Simulation summary

Q: What does r²SCAN+rVV10 give for monoclinic CuMgZnTe$_{3}$ (No. 12)?
A: The unit cell volume (48 atoms) is 1365 Å³ and the volume per atom is 28.43 Å³.

Q: What does PET-MAD-S 1.6 (machine-learned potential) give for orthorhombic HfPdSi (No. 62)?
A: The unit cell volume (12 atoms) is 192.3 Å³.

Q: What does MS2 give for trigonal LiYSTe (No. 156)?
A: The unit cell volume (4 atoms) is 105.5 Å³ and the volume per atom is 26.39 Å³.

Q: What does PBEsol give for hexagonal Cr$_{2}$AlN (No. 194)?
A: The unit cell volume is 85.85 Å³ and the number of formula units Z is 2.

Q: What does r²SCAN+rVV10 give for orthorhombic ZrSn$_{2}$Se$_{4}$ (No. 55)?
A: The unit cell volume (14 atoms) is 399.7 Å³.

Q: What does HSE06+D3 give for TeAsCl (C2/m)?
A: The unit cell volume is 324.6 Å³ and the number of formula units Z is 4.

Task: estimate the PBEsol result for LaAlGeH (P3m1).
Answer: unit cell volume 70.20 Å³ and number of formula units Z 1

Task: estimate the MACE-MPA-0 (machine-learned potential) result for orthorhombic Ni$_{3}$PdCu (No. 63).
Answer: unit cell volume 241.9 Å³, number of formula units Z 4 and volume per atom 12.10 Å³

Task: estimate the r²SCAN result for trigonal K$_{2}$Li$_{3}$Sb (No. 156).
Answer: unit cell volume (12 atoms) 429.5 Å³

Task: estimate the MACE-MPA-0 (machine-learned potential) result for FeCo2Ni (P4/mmm).
Answer: unit cell volume 45.05 Å³ and number of formula units Z 1

Task: estimate the GFN1-xTB (tight binding) result for Ga3PAs2 (P3m1).
Answer: unit cell volume 140.8 Å³, number of atoms in the cell 6 and volume per atom 23.47 Å³

Q: What does PBE give for hexagonal Ba$_{2}$LaAl$_{3}$ (No. 194)?
A: The unit cell volume is 374.9 Å³ and the number of atoms in the cell is 12.

Task: estimate the PET-OMAD-S (machine-learned potential) result for cubic RuPt$_{7}$ (No. 225).
Answer: unit cell volume 472.6 Å³, number of formula units Z 4 and volume per atom 14.77 Å³

Q: What does PBEsol give for cubic Cu$_{3}$Ni (No. 221)?
A: The unit cell volume is 44.21 Å³, the number of atoms in the cell is 4 and the volume per atom is 11.05 Å³.

Q: What does r²SCAN+rVV10 give for monoclinic Cu$_{2}$ReCl$_{6}$ (No. 14)?
A: The unit cell volume (Z = 2) is 383.9 Å³.

Task: estimate the r²SCAN+rVV10 result for CuVCl3 (P-6c2).
Answer: unit cell volume 203.4 Å³ and number of atoms in the cell 10

Task: estimate the r²SCAN result for Zr6Fe2Zn (Immm).
Answer: unit cell volume 710.3 Å³ and number of atoms in the cell 36

Q: What does r²SCANh give for CaGaGeH (P3m1)?
A: The unit cell volume (4 atoms) is 69.76 Å³.

Task: estimate the BEEF-vdW result for hexagonal LaPd (No. 194).
Answer: unit cell volume (Z = 2) 112.1 Å³

Task: estimate the HSE12s result for tetragonal lanthanum aluminum germanide (No. 109).
Answer: unit cell volume (Z = 4) 280.4 Å³

Q: What does PBE give for hexagonal K$_{5}$AuP$_{2}$ (No. 194)?
A: The unit cell volume is 532.0 Å³ and the number of formula units Z is 2.

Q: What does PBE give for ZrO2 (P42/nmc)?
A: The unit cell volume (6 atoms) is 69.56 Å³.

Task: estimate the PBE result for orthorhombic CsTlLuF$_{5}$ (No. 20).
Answer: unit cell volume 661.1 Å³ and number of atoms in the cell 32

Q: What does r²SCAN+rVV10 give for orthorhombic Rb$_{2}$Cu$_{2}$VTe$_{4}$ (No. 21)?
A: The unit cell volume is 536.6 Å³ and the number of atoms in the cell is 18.

Q: What does r²SCAN give for Sr2RuBiO6 (Fm-3m)?
A: The unit cell volume is 589.4 Å³ and the number of formula units Z is 4.

Q: What does r²SCAN+rVV10 give for tetragonal Cs$_{2}$LiAlP$_{2}$ (No. 115)?
A: The unit cell volume is 155.9 Å³ and the number of atoms in the cell is 6.

Q: What does HISS give for trigonal Zr$_{6}$N$_{6}$TeS$_{2}$ (No. 162)?
A: The unit cell volume is 226.8 Å³ and the number of formula units Z is 1.

Task: estimate the LDA result for TaMo3Se5Te3 (Pm).
Answer: unit cell volume (Z = 1) 260.7 Å³

Task: estimate the optB86b-vdW result for rhombohedral HgCd$_{4}$S$_{5}$ (No. 160).
Answer: unit cell volume (hexagonal axes) 763.8 Å³, number of atoms in the cell 30 and volume per atom 25.46 Å³

Task: estimate the GFN1-xTB (tight binding) result for trigonal Ga$_{2}$InP$_{3}$ (No. 156).
Answer: unit cell volume (Z = 2) 281.4 Å³ and volume per atom 23.45 Å³

Q: What does r²SCAN+D3(BJ) give for BeCl2 (Fm-3m)?
A: The unit cell volume (12 atoms) is 210.9 Å³ and the volume per atom is 17.57 Å³.

Task: estimate the r²SCAN result for tetragonal MoFeGe$_{3}$ (No. 116).
Answer: unit cell volume 316.4 Å³ and number of atoms in the cell 20